Computed values

GaBP2 (P3m1, #156), +2% biaxial strain in the (0001) plane / HSE06@PBE / computed band gap 1.22 eV
PbHCl (P4/nmm, #129) / LDA / computed band gap 1.49 eV
ZnSiN2 (R3m, #160), +0.75% biaxial strain in the (0001) plane / PBE+D3(BJ) / computed band gap 0.65 eV
NaAlSe2 (I4/mcm, #140) / HSE06+D3 / computed band gap 3.55 eV